* La4As3 (I-43d): DFT (r2SCAN) energy below which phonons contribute half of the electrical resistivity at 77 K 9.3 meV
* Rb2SnTe3 (P-1): r2SCAN+rVV10 hole effective mass at 18° from the a axis 0.55 m_0, effective hole mass along a direction tilted 20° from the c axis 3.9 m_0, hole effective mass at 19° from the b axis 6.5 m_0
* CuAl5S8 (P-42m): DFT (r2SCAN) modulus of rigidity 31 GPa, elastic modulus 79 GPa
* Sc4IrSb (P2_1/m): DFT (r2SCAN) volume magnetization μ_0M 0.10 T, spin polarization ratio at the Fermi level 21 %